Simulation summary

Compound  Functional  Cohesive energy by diffusion Monte Carlo [eV per atom]
trigonal KLiSO4  diffusion Monte Carlo on cohesion (with LDA's fixed nodes)  4.47